Simulation summary

BaSrCuAs2 (space group Cmc21), +3% shear strain between [001] and [010]
functional: PET-MAD-S 1.6 (machine-learned potential)
remark: doubtful: it relaxed to a cell whose proportions differ from the given one's by over 8%
lowest optical phonon frequency at Γ (imaginary shown as negative): 53.37 1/cm

amorphous Si43C36H21 at 2.448 g/cm³
functional: r²SCAN+rVV10
remark: a learned potential made the glass; this method failed its lab check; its conductivities tend to be low
vibrational thermal conductivity at 600 K in the Allen–Feldman model: 1.21 W/mK

Ga₃AlAs₂Sb₂ (space group R3m, rhombohedral), uniaxial strain ε = -1% along [1-100]
functional: GGA-PBEsol
average lateral strain: 0.291 %

MoRu (space group R-3m, rhombohedral)
functional: GGA-PBEsol
cell volume per atom: 14 Å3/atom

ZrO2 (space group P42/nmc)
functional: GGA-PBEsol
remark: doubtful: two programs disagree under PBEsol
calculated bandgap energy: 4.0 eV
measured: band gap = 5.8 eV (tetragonal)

Mg₂NbVO₆ (space group R3, rhombohedral)
functional: r²SCAN+U
convex hull distance ΔE_hull: 39 meV atom⁻¹
mass density: 4.53 g/cm3

Y₃SnC (space group Pm-3m, cubic), neutral yttrium vacancy defect, in the yttrium-rich limit
functional: r2SCAN meta-GGA
defect formation energy without geometry optimisation: 2.84 eV

YMg₂Ti₃S₈ (space group R-3m, rhombohedral)
functional: r2SCAN meta-GGA
m_e* (DOS): 2.8 m_0
CB effective density of states at 300 K: 1.2e+20 per cm³
energy offset of the next same-spin conduction band: 0.00 eV
effective hole mass: 4.0 m_0
density of states effective mass of holes: 8.0 m_0
valence band effective density of states N_v at 300 K: 5.6e+20 per cm³

Hg₂GeSiP₄ (space group I-4, tetragonal), 300 K
functional: r2SCAN meta-GGA
median mean free path of heat carriers: 80 nm
median group velocity v_g of the heat carriers: 2.0 km s⁻¹
median relaxation time τ of the heat carriers: 35 ps

CoPdPt₆Ni₆ (space group Cm, monoclinic)
functional: GGA-PBEsol
DOS within ~0.4 eV of E_F: 1.365 states/eV per atom
spin polarisation near the Fermi level: -52.17 %
largest local magnetic moment (spin contribution): 2.024 μB

Fe4Ni2InGa (space group P-4m2)
functional: r2SCAN meta-GGA
net magnetization: 1.3 μB per atom

Y₂Pd₉Cu (space group P4/mmm, tetragonal)
functional: r2SCAN meta-GGA
formation energy per atom: -0.6 eV atom⁻¹

Ti3CuN (space group Cmcm)
functional: r2SCAN meta-GGA
plasma energy: 3.03 eV
Fermi velocity v_F (rms): 2.47 ×10⁵ m/s
resistivity–mean free path product (ρλ): 14.3 ×10⁻¹⁶ Ω m²
lowest Drude plasma frequency: 2.32 eV
largest principal value of ω_p: 3.87 eV
resistivity–mean free path product along the best axis: 9.48 ×10⁻¹⁶ Ω m²

MnFe2HfSb(PO4)6 (space group P1)
functional: r²SCAN+U
largest atomic magnetic moment: 3.97 μB
volume magnetization μ_0M: 0.00 T
energy of the lowest non-ferromagnetic order relative to the ferromagnetic state: -3 meV per magnetic atom

WCrNi₂P₄ (space group Pmmn, orthorhombic)
functional: r2SCAN meta-GGA
largest atomic magnetic moment: 1.50 μB
volume magnetization μ_0M: 0.00 T
absolute spin polarisation at the Fermi level: 0.00 %
energy of the lowest non-ferromagnetic order relative to the ferromagnetic state: -12.3 meV per magnetic atom

tetragonal titanium hydride (112) deposited on orthorhombic germanium selenide (100)
functional: r²SCAN+rVV10 with HSE06 band edges
remark: this method failed a lab check: a barrier's change between two metals on one substrate
n-type Schottky barrier height: 0.18 eV
p-type Schottky barrier height: 1.16 eV